DFT results

Formula	Symmetry	Method	Volume [Å³/atom]
monoclinic Sc3BiO6	P21/c	r2SCAN+rVV10	13